Crystal; Space group; Functional; Electronic DOS at the Fermi energy [per eV per atom]
BaSrAgGe; No. 216; r²SCAN; 0.70